{"formula": "tetragonal Ba2InO3Br", "sg": "P4/nmm, tetragonal", "xc": "LDA", "remark": "doubtful: it includes the strain energy of another functional's geometry", "E_f [eV per atom]": -2.52}
{"formula": "tetragonal BaLa3", "sg": "P4/mmm, tetragonal", "xc": "r²SCAN", "E_f [eV per atom]": 0.06}